DFT results

LAK gives HgTe (P3221) a conventional cell volume of 230.9 Å³ and a number of atoms in the cell of 6.